DFT results

According to r²SCAN+rVV10, ZnLaNS in P3m1, trigonal has a cell volume (4 atoms) of 77.36 Å³ and a volume per atom of 19.34 Å³.
At the PBEsol level, Ir$_2$BaBAs in I4mm, tetragonal shows a cell volume of 187.9 Å³, a number of formula units Z of 2 and a volume per atom of 18.79 Å³.